Computed values

DFT (LDA) run on Na2LaBiTe4 (P2/m) finished: unit cell volume = 251.9 Å³, number of formula units Z = 1
PET-OMAD-S (machine-learned potential) run on rhombohedral GaInN₂ (R3m) finished: unit cell volume (hexagonal axes, 12 atoms) = 161.2 Å³, volume per atom = 13.43 Å³
hybrid DFT (HSE06) run on tetragonal Cr₃NAs (I4/mcm) (remark: doubtful) finished: unit cell volume (20 atoms) = 236.9 Å³
DFT (r2SCAN) run on monoclinic Ca₂OCl₂ (P2₁/c) finished: unit cell volume = 444.6 Å³, number of atoms in the cell = 20, volume per atom = 22.23 Å³
SevenNet-0 (machine-learned potential) run on cubic YRbCs₂F₆ (Fm3̄m) finished: unit cell volume = 948.5 Å³, number of atoms in the cell = 40, volume per atom = 23.71 Å³
PET-MAD-S 1.6 (machine-learned potential) run on BC8 C finished: unit cell volume = 89.20 Å³, number of atoms in the cell = 16
DFT (r2SCAN) run on Ca2Hf7O16 (R-3) finished: unit cell volume (hexagonal axes, 75 atoms) = 913.5 Å³
DFT (r2SCAN) run on La2Ni4GaSi3 (P-4m2) finished: unit cell volume (Z = 1) = 163.6 Å³, volume per atom = 16.36 Å³
DFT-PBEsol run on cubic InTlFr₂Cl₆ (Fm3̄m) finished: unit cell volume = 1330 Å³, number of formula units Z = 4
DFT (r2SCAN) run on tetragonal AgKRb₂F₆ (I4/m) finished: unit cell volume = 368.6 Å³, number of formula units Z = 2
DFT (r2SCAN) run on cubic Al₂Co (Fm3̄m) finished: unit cell volume = 176.4 Å³, number of formula units Z = 4, volume per atom = 14.70 Å³
DFT (r2SCAN) run on hexagonal SnBa₃O (P6₃/mmc) finished: unit cell volume = 657.4 Å³, number of atoms in the cell = 20